Simulation summary

At the r2SCAN level, GaSc2N3 in No. 63 (under biaxial strain of +3% in the (100) plane) shows a largest Ga–ligand distance in the first coordination shell of 2.322 angstrom and a lattice strain perpendicular to the (100) planes of -2.837 %.